Mg2RaS2Se [Immm, no. 71] by HSE06 → mean nearest-neighbour (NN) distance of selenium for a coordination number of 2 2.607 Å